Computed values

TiW (space group Amm2) was studied in r²SCAN, where its ε2 at 3 eV excluding the intraband (Drude) term equals 17 and its ε2 at 5 eV excluding the intraband (Drude) term equals 19.
Within r²SCAN, Ba2PdPt (space group P21/m) is found to have a stiffness coefficient c46 of -1.0 GPa.
Within r²SCAN, Si(111) contacted by Er3Si5, with In segregation is found to have an energy per unit interface area of 0.57 J/m^2.
Within r²SCAN, PtCu6Zn2 (space group C2/m) is found to have a stiffness coefficient c11 of 227 GPa, a stiffness coefficient c12 of 144 GPa, a stiffness coefficient c13 of 110 GPa, a stiffness coefficient c22 of 203 GPa, a stiffness coefficient c23 of 137 GPa and a stiffness coefficient c33 of 240 GPa.
Co3Pd4Ni (space group Pmm2) (-0.5% uniaxial strain along [010]) was studied in HSE06, where its net magnetic moment μ equals 1.08 μB per atom.
Pm-3m CuAu3(110) on F-43m CdS(110) was studied in r2SCAN+rVV10, where its shortest distance across the interface equals 2.19 Å and its potential step due to the interface dipole equals -0.65 eV.
Within r2SCAN+rVV10, FrAuSiS3 (space group C2/m) (at 600 K) is found to have an a-axis phonon thermal conductivity κph of 0.37 W/m-K, a lattice thermal conductivity along [010] of 0.37 W/m-K and a c-axis lattice thermal conductivity of 0.58 W/m-K.
IBrCl2 (space group P-1) (at 2 GPa) was studied in HSE06+D3, where its calculated energy band gap equals 2.45 eV.
Within r²SCAN, Cd5HgS4Se2 (space group P3m1) (remark: doubtful) is found to have a c-axis phonon thermal conductivity κph at T = 300 K of 1.955 W/m-K.
Sc2N (space group I41/amd) was studied in PET-OMat-S (machine-learned potential), where its formation energy equals -1.29 eV per atom.
Within r2SCAN+rVV10, In2Se3-oct on GeH (remark: unreliable, as it has next to no gap) is found to have an interlayer binding energy of 8.62 meV/Å^2, a d_interlayer of 2.677 Å and an interface dipole barrier of 0.515 eV.
Ba2PtGa (space group R3m) was studied in rev-vdW-DF2, where its formation energy equals -0.65 eV per atom.